HSEsol run on wurtzite beryllium telluride finished: magnetic moment per formula unit = 0.00 μB
r²SCAN run on ruthenium diboride (RuB2) in C2/m finished: magnetic moment = 0.00 μB per formula unit
r2SCAN+U run on Ba2CoO3 (barium cobalt oxide) in C2/m finished: total spin moment = 0.00 μB/formula unit
HSE06 run on lithium metaaluminate (LiAlO2) in P6_3mc finished: magnetic moment per formula unit = 0.00 μB
LDA run on Co4NiAu intermetallic in P4/mmm (remark: another spin order may be lower) finished: magnetic moment per formula unit = 6.99 μB
PBE+U run on BaMnGe2O7 in Cmcm finished: total spin moment = 0.00 μB per formula unit
r²SCAN run on EuHgPb intermetallic in P6_3mc finished: magnetic moment per formula unit = 0.00 μB
r2SCAN+rVV10 run on In4GeS4 in Pa-3 finished: total spin moment per formula unit = 0.00 μB
r²SCAN run on Rb3MnO4 (rubidium manganese oxide) in I-42m (remark: other calculations of this phase find no net moment) finished: total spin moment = 2.0 μB per formula unit
r²SCAN run on ZrIr intermetallic in Cmcm finished: net magnetic moment = 0.00 μB/formula unit
HSE06 run on Co3CuAl2 intermetallic in P4mm (remark: another spin order may be lower) finished: total magnetic moment = 4.64 μB per formula unit
r²SCAN run on Pd8Au2Al intermetallic in C2/m finished: net magnetic moment = 0.00 μB/formula unit
r²SCAN run on In2NbO3 (indium niobium oxide) in P2_1 finished: total magnetic moment = 0.22 μB per formula unit
HSE06 run on La2AgO4 (lanthanum silver oxide) in I4/mmm finished: magnetic moment = 0.11 μB/formula unit
PBE run on Mn4O5 (manganese oxide) in Cmcm (remark: not the ground state) finished: net magnetic moment per f.u. = 17.33 μ_B
r²SCAN run on Li3ZnGaS4 (lithium zinc gallium sulfide) in Pc finished: net magnetic moment = 0.00 μB/formula unit
r2SCAN+rVV10 run on mercury(II) molybdate (HgMoO4) in C2/c finished: total magnetic moment = 0.00 μB per formula unit
r2SCAN+rVV10 run on Ba2PbMoO6 in P21/c finished: magnetic moment = 0.00 μB per formula unit
PBE run on ZrW4C5 (zirconium tungsten carbide) in P6_3/mmc finished: net magnetic moment = 0.00 μB per formula unit
r²SCAN run on fluorite thorium oxide finished: total spin moment = 0.00 μB/formula unit
HSE06 run on Ba3SiO in P6_3cm finished: total spin moment = 0.00 μB/formula unit
r²SCAN run on MnRhGe (manganese rhodium germanide) in P6_3/mmc finished: magnetic moment = 4.0 μB per formula unit
r2SCAN+U run on TlMnPO4 in P6_3 finished: total magnetic moment = 0.00 μB per formula unit
r²SCAN run on Al3BC3 in P6_3/mmc finished: magnetic moment = 0.00 μB/formula unit
r²SCAN run on TiFeRh2 intermetallic in P4/mmm finished: total magnetic moment = 0.00 μB per formula unit
revPBE run on V3Mn3Sn2 intermetallic in Pm (remark: doubtful; another spin order may be lower) finished: total magnetic moment = 4.43 μB per formula unit
r²SCAN run on MnTh4O4Se5 in I4/mmm finished: magnetic moment per formula unit = 0.00 μB
r²SCAN run on Pt2TeSe in R3m finished: net moment per formula unit = 0.00 μB
r2SCANh run on Ag8Zn16B8O31Te in Cm finished: magnetic moment = 0.00 μB/formula unit
HSE06 run on SbMnSe5 in P21/m (remark: another spin order may be lower) finished: total spin moment = 3.23 μB per formula unit
r²SCAN run on MgHf2Ta2C2 in P63/mmc finished: magnetic moment per formula unit = 0.00 μB
r²SCAN run on Co3Ag3Sn2 in P-4m2 (remark: another spin order may be lower) finished: magnetic moment per formula unit = 4.99 μB